Simulation summary

Within r²SCAN+D3(BJ), Hf₂PtS₄Se₂ in P3m1 is found to have a unit cell dimension a of 3.644 Å, a lattice constant c of 17.34 Å, a theoretical density of 6.983 g/cm^3 and an average distance from each atom to its closest neighbor of 2.519 Å.
Within r²SCAN with HSE06 band edges, a Liᵢ center in LiTaF₆ in R3̄ (under the most favorable growth conditions for the defect) (remark: further charges may be stable) is found to have a defect formation energy with EF halfway between the VBM and CBM of -1.90 eV.